According to r2SCAN, CuAgLa2 [Pmc21] has a cell volume of 213.7 Å³ and a number of atoms in the cell of 8.

According to HSE06, RhZr [Pnma] has a volume of the unit cell of 143.1 Å³, a number of atoms in the cell of 8 and a volume per atom of 17.89 Å³.

According to PET-OMat-S (machine-learned potential), Ni5V [C2/m] has a volume of the unit cell of 132.2 Å³ and a number of atoms in the cell of 12.

At the r2SCAN+rVV10 level, Y3GeTe2 [C2/m] shows a unit-cell volume (24 atoms) of 669.8 Å³.

At the r2SCAN level, PuSc6O12 [R-3] shows a unit cell volume (hexagonal axes, 57 atoms) of 672.0 Å³.

According to PBEsol, Ni7Pt5 [P2] has a cell volume (Z = 1) of 150.2 Å³.

According to PBEsol, full-Heusler Co2FeGe has a unit cell volume of 181.9 Å³, a number of formula units Z of 4 and a volume per atom of 11.37 Å³.

At the PBE level, Co2Ag [P-3m1] shows a unit cell volume of 39.97 Å³, a number of formula units Z of 1 and a volume per atom of 13.32 Å³.